Computed values

Task: estimate the HSE06 result for Ti4SnC2Se (P-6m2).
Answer: density of states within about 0.4 eV of the Fermi level 0.339 states/eV per atom

Q: What does r2SCAN give for the Ni-Pd-Ga compound Ni2Pd8Ga (C2/m) (spin polarisation off)?
A: The density of states within about 0.4 eV of the Fermi level is 1.419 states/eV per atom.

Q: What does HSEsol give for a neutral Ba vacancy in NaBa2Ta3O9 (P-3m1) (30-atom cell)?
A: The density of states within about 0.4 eV of the Fermi level is 0.154 states/eV per atom.

Q: What does PBEsol give for SnSi6C2Ge5 (R3m)?
A: The density of states within about 0.4 eV of the Fermi level is 0.094 states/eV per atom, the shear modulus (Hill average) is 57.15 GPa, the Young's modulus (Hill average) is 141.8 GPa, the elastic constant C11 is 165.0 GPa, the elastic constant C12 is 55.52 GPa and the elastic constant C13 is 41.74 GPa.